{"formula": "monoclinic Rb₃Ho₂SbTe₆", "sg": "C2/m, monoclinic", "xc": "r2SCAN+rVV10", "average electron effective mass [mₑ]": 1.30}